{"compound": "Rh₂BeH₂", "space_group": "I4/mmm", "method": "PBEsol, harmonic, at constant volume", "PBEsol harmonic phonon heat capacity CV at 298 K [J/(mol K)]": 76.5}